Calculated properties

According to r2SCAN+rVV10, without spin-orbit coupling, averaged at 300 K, over all directions, InNb4Te4Se4 (R3m) has an average effective mass of holes of 6.36 m_0. At the LDA level, Mg6S5Se (C2/m) shows a computed minimum direct band gap of 2.412 eV. At the r2SCAN+U level, NaMn2ScO4 (R-3m) shows a largest atomic magnetic moment of 3.96 μB, a volume magnetization μ0M of 0.00 T and a lowest energy among non-FM spin configurations, referenced to FM of -136 meV per magnetic atom. According to r2SCAN+rVV10, Sb2OSeS (C2/m) has a G of 20 GPa and an elastic modulus (E) of 50 GPa. At the r2SCAN+rVV10 level, Bi2Te2Se(0001)/Ta3N5(001) shows a work of separation W_sep of 0.564 J/m2 and a smallest cross-interface atomic separation of 2.97 Å. At the HSE06 level, C2H2N4O3 (P21/c) shows a computed minimum vertical gap between the valence and conduction bands of 3.27 eV and a computed band gap with SOC of 3.26 eV. According to r²SCAN, LaMg3Ir (P21/m) has an E_f of -0.37 eV atom⁻¹. At the HSE06+SOC level, electron carriers in Tl2CdGeTe4 (I-42m) shows a Seebeck coefficient S at T = 900 K and doping concentration 1e+18 cm⁻³ of -207 uV/K, a Seebeck coefficient S at T = 900 K and doping concentration 1e+19 cm⁻³ of -409 uV/K, a Seebeck coefficient S at T = 900 K and doping concentration 1e+20 cm⁻³ of -250 uV/K and a Seebeck coefficient S at T = 900 K and doping concentration 1e+21 cm⁻³ of -86 uV/K. According to HSE06, the point defect Hg_In (next to 1 P and 3 Sb) in In3Ga3PSb5 (Cm) (1 in 9) has a substitution energy of 0.99 eV. According to r²SCAN, Ir4Cu2B3 (Amm2) has a shortest Ir–B bond length of 2.11 Å and a closest Cu–Cu contact distance of 2.44 Å. At the r2SCAN+rVV10 level, Tl6HgBr8 (R-3) shows an E_f of -0.85 eV atom⁻¹. At the r2SCAN+U level, LiCaCoF6 (C2/c) shows a mean Bader basin volume V_Bader of Li of 2.9 Å3, a mean Bader basin volume V_Bader of Ca of 12.0 Å3, a mean Bader basin volume V_Bader of Co of 7.1 Å3 and a mean Bader basin volume V_Bader of F of 14.6 Å3. According to r²SCAN, Sr3Si5 (Cmcm) has an absorptive part of the interband relative permittivity at 0.5 eV of 22, an absorptive part of the interband relative permittivity at 0.75 eV of 22, an absorptive part of the interband relative permittivity at 1 eV of 16, an absorptive part of the interband relative permittivity at 1.25 eV of 12, an absorptive part of the interband relative permittivity at 1.5 eV of 13 and an absorptive part of the interband relative permittivity at 2 eV of 10. According to r2SCAN with HSE06 band edges, Cd on Ge's site in Ag2CdGeS4 (Pmn21) (in the growth that favours it most) has a charge-state 0 formation energy (EF at the VB maximum) of 2.17 eV and a charge-state -2 formation energy (EF at the VB maximum) of 3.59 eV. At the r2SCAN+rVV10 level, TiSb2(110)/AlN(10-10), coincidence cell 2 shows a smallest cross-interface atomic separation of 2.01 Å and an interfacial dipole of 1.08 eV. At the r²SCAN level, Nb3S2 (I4/mmm) shows a λe-ph of 0.51, a proportion of the total e-ph coupling strength λ carried by the three lowest-lying branches of 33 %, a Tc of 1.6 K, an anisotropic superconducting transition temperature of 2.4 K, a McMillan Tc of 1.8 K and a Tc (Allen-Dynes) of 1.8 K.